PbZr3O4F6 (Fm-3m); hybrid DFT (HSE06); computed band gap: 4.10 eV
Zr2CuGa2 (C2/m); DFT (r2SCAN); formation energy: -0.59 eV/atom